According to r2SCAN+SOC, CrBi2Tl3Se6 (#12) has a Bi orbital moment for magnetization along the b axis of -0.004 μB and a Cr orbital moment for magnetization along the b axis of -0.023 μB. According to r2SCAN meta-GGA, Zn3Cu2Sc2 (#12) has a reflectance at a wavelength of 450 nm of 51 %, a reflectance at a wavelength of 550 nm of 57 %, a reflectance at a wavelength of 633 nm of 60 % and a reflectance at a wavelength of 650 nm of 61 %. At the r2SCAN+rVV10 level, amorphous Si69P21Al10 oxide (remark: a learned potential made the glass) shows a mass density of 2.33 g/cm3. At the r2SCAN meta-GGA level, orthorhombic TiGd2O5 (absolute temperature 300 K) shows a lattice contribution to the thermal conductivity of 6.7 W/mK, a κ_lat without phonon-isotope scattering of 6.7 W/mK, a lattice thermal conductivity of a polycrystal with 100 nm grains of 3.8 W/mK, a phonon thermal diffusivity Dph of 2.9 mm²/s, a CV of 2.34 MJ/(m³ K) and a heat-capacity-weighted mean anharmonic linewidth relative to frequency (%) of 2.2. At the HSE06 hybrid DFT level, a complex of a B atom occupying a Si lattice site and an Al atom occupying a Si lattice site in hafnon (HfSiO4) (remark: the host may rearrange around Al_Si–B_Si(+1); Al_Si–B_Si can rearrange into a lower defect; shallow levels aren't counted) shows a highest charge state in which the defect is stable of 1 e. According to r2SCAN meta-GGA, Al9Ru2 (#14) has a reflectance at a wavelength of 450 nm of 52 %, a reflectance at a wavelength of 550 nm of 51 %, a reflectance at a wavelength of 633 nm of 50 % and a reflectance at a wavelength of 650 nm of 50 %. According to r2SCAN meta-GGA, Ga7AuBa2 (#115) has a shear modulus of 26.8 GPa, an E of 69.4 GPa, a Poisson's ratio of 0.29, a ρ of 7.09 g/cm3, a B of 56.1 GPa and an A^U of 0.13. At the DFT (PBEsol) level, the Mo2Ta2CN(11-20) surface (#164) (film 9.3 angstroms in thickness) shows a density of states N(E) averaged over approximately EF ± 0.2 eV of 0.655 states/eV per atom. According to r2SCAN meta-GGA, CaCo2C2 (I4/mmm) has an optical dielectric constant (real part, 633 nm) of 3.4 and an ε2 at 633 nm of 20. According to r2SCAN with hybrid band edges, Ca0.7Ta0.3O1.45 on top of GaN (remark: a learned potential made the glass; this method failed a lab check: barrier for electrons) has a conduction band offset (CBO, barrier for electrons) of 1.641 eV. At the HSE06 hybrid DFT level, a complex of a Ge atom occupying a Si lattice site and a Ge atom occupying a Si lattice site in α-quartz SiO2 shows a metastable (1-/0) thermodynamic transition level above the valence band edge of 7.02 eV and a metastable (1-/0) thermodynamic transition level below the conduction band edge of 0.76 eV. At the r2SCAN+U+rVV10 level, CoFrCl3 (#194) shows a me* (∥ ab) of 24 m₀. At the r2SCAN meta-GGA level, Y5GeAs4 (#87) shows a centroid of the occupied As 4s PDOS (EF = 0) of -10.08 eV, an electron occupation of the 4p subshell per arsenic atom of 3.9 and a centroid of the occupied As 4p PDOS (EF = 0) of -2.00 eV. At the evGW0 level, NaGe3P3 (Pmc21) (on the r2SCAN structure) shows a theoretical minimum direct band gap of 2.39 eV. According to r2SCAN meta-GGA, Zr4HfN (#15) has a magnitude of the N quadrupole coupling constant of 0.181 MHz and a frequency of the uppermost N NQR line of 0.161 MHz. According to r2SCAN meta-GGA, Ca2RuIr3Si4 (P-4m2) has a principal component of the electric field gradient at the calcium site of 0.45 ×10²¹ V/m², a η of the EFG at Ca of 0.01, a magnitude of the Ca quadrupole coupling constant of 0.443 MHz, a frequency of the uppermost Ca NQR line of 0.095 MHz, a principal component of the electric field gradient at the ruthenium site of 10.1 ×10²¹ V/m² and a η of the EFG at Ru of 0.00. At the DD-r2SCANH level, BaSiP2O8 (C2/m) shows a theoretical electronic band gap of 9.44 eV. At the r2SCAN+U level, OsPaCo2O8 (#65) shows a maximum sphere-projected spin moment of 2.52 μB. At the r2SCAN+rVV10 with HSE06 band edges level, an Al atom occupying a Mg lattice site in SnGa2MgAs4 (#121) (under the most favorable growth conditions for the defect) shows a ΔEf(q = +1) with the Fermi energy at the VBM of -0.63 eV and a ΔEf(q = 0) with the Fermi energy at the VBM of 0.53 eV. At the r2SCAN+SOC level, In4S3 (#58) (remark: The undoped crystal's own electrons and holes change the coefficient by 10 μV/K or more up to 10¹⁸ per cm³ at 900 K, and the second set's often at heavier doping and lower temperature too. Those values hang on the gap, and on giving electrons and holes the same relaxation time. r2SCAN usually makes a gap too narrow. HSE06 gives these bands a gap of 1.03 eV) shows an intrinsic a-axis thermopower at 600 K of -304 μV/K, an intrinsic a-axis thermopower at 900 K of -287 μV/K, an intrinsic Seebeck coefficient along the b axis at 900 K of -76 μV/K, an intrinsic Seebeck coefficient along the c axis at 600 K of -561 μV/K and an intrinsic Seebeck coefficient along the c axis at 900 K of -428 μV/K. At the r2SCAN+rVV10 level, cubic PbCsCl3 shows a theoretical minimum direct band gap of 2.31 eV and a theoretical E_gap with SO coupling of 1.04 eV. According to r2SCAN+rVV10, amorphous Sn46In24Ge22Al8 oxide (remark: a learned potential made the glass) has a harmonic cV at 100 K of 0.168 J/(g K), a harmonic cV at 150 K of 0.251 J/(g K), a harmonic cV at 200 K of 0.316 J/(g K), a harmonic cV at 250 K of 0.366 J/(g K), a harmonic cV at room temperature of 0.404 J/(g K) and a harmonic cV at 400 K of 0.453 J/(g K). At the r2SCAN meta-GGA level, the GaPdSc(101) surface (#62) (Pd termination above Sc2Ga) shows a direction-averaged surface stress (tensile positive) of 1.0 N/m. At the r2SCAN meta-GGA level, Ga2Zn3Ba3 (#63) shows a shear modulus of 11.5 GPa, an E of 30.3 GPa, a Poisson's ratio of 0.32, a ρ of 5.34 g/cm3, a B of 27.5 GPa and an A^U of 2.2. According to r2SCAN+U, NiTiTeO6 (P-31c) (at 300 K) has a κL ∥ a (within one 100 nm grain) of 5.3 W/mK, a lattice thermal conductivity along the b axis within a single 100 nm grain of 5.3 W/mK and a grain-interior phonon thermal conductivity parallel to c at 100 nm grain size of 4.4 W/mK. At the r2SCAN+SOC level, holes in HgC4N3H5Cl2 (P21/m) shows a (PF/τ)_max (300 K) of 15 ×10¹⁰ W/(m K² s), a (PF/τ)_max (600 K) of 31 ×10¹⁰ W/(m K² s) and a (PF/τ)_max (900 K) of 37 ×10¹⁰ W/(m K² s). According to rSCAN, ZrY3 (#221) (remark: doubtful: it includes the strain energy of another functional's geometry) has an E_f of 0.13 eV per atom. According to r2SCAN+D3(BJ)-ATM, the HgRbF2Br(010) surface (#11) (film 4.8 angstroms in thickness) has a conduction band minimum below the vacuum level of 3.11 eV. At the r2SCAN+rVV10 with HSE06 band edges level, a Cl atom occupying a Se lattice site in Hg2P2Se6 (#15) (crystallographic site 8f, atomic coordinates (0.21, 0.11, 0.16)) shows a (1-/1+) thermodynamic transition level above the valence band edge of 1.14 eV and a (1-/1+) thermodynamic transition level below the conduction band edge of 0.75 eV. At the r2SCAN+rVV10 level, Zr2MgK2Se6 (#12) shows a magnitude of the Mg quadrupole coupling constant of 0.733 MHz, a frequency of the uppermost Mg NQR line of 0.216 MHz, a principal component of the electric field gradient at the zirconium site of -0.83 ×10²¹ V/m², a η of the EFG at Zr of 0.35, a magnitude of the Zr quadrupole coupling constant of 3.52 MHz and a frequency of the uppermost Zr NQR line of 1.03 MHz. At the r2SCAN meta-GGA level, CdAu8 (#139) shows a bulk modulus of 145 GPa. According to r2SCAN+rVV10 shifted to the HSE06 gap, Cs2H2TeSe (#6) has an energy at which direct absorption first reaches 1 per micrometre of 3.52 eV, a theoretical energy difference ΔE (absorption onset minus band gap) of 0.10 eV, an energy at which direct absorption first reaches 10 per micrometre of 4.02 eV, an absorption coefficient at 589 nm from direct transitions of 0.00 per μm and an ideal solar cell efficiency η (thickness L = 0.5 μm, direct absorption) of 1.2 %.